Calculated properties

C18H10F2N2O4 (space group P21/c) by r²SCAN+D3(BJ) -> calculated band gap 0.00 eV
Sc4Mg3Ag (space group P4/mmm, #123) by DFT (r2SCAN) -> ρ × λ (worst axis) 19.1 ×10⁻¹⁶ Ω m²
PbLa2S4 (space group I-42d, #122) by r²SCAN shifted to the HSE06 gap -> threshold energy for direct absorption of 1 per micrometer 3.11 eV, calculated offset of the absorption onset above the band gap 0.32 eV, threshold energy for direct absorption of 10 per micrometer 3.45 eV, α_direct at λ = 589 nm 0.00 per μm, ideal solar conversion efficiency of a 0.5 micron thick PV cell without phonon-assisted absorption 3.0 %
double perovskite Sr2AlTaO6 (space group Fm-3m), electrons by HSE06 + SOC -> S (900 K, doping 1e+18 cm⁻³) -721 μV/K, S (900 K, doping 1e+19 cm⁻³) -523 μV/K, S (900 K, doping 1e+20 cm⁻³) -329 μV/K, S (900 K, doping 1e+21 cm⁻³) -159 μV/K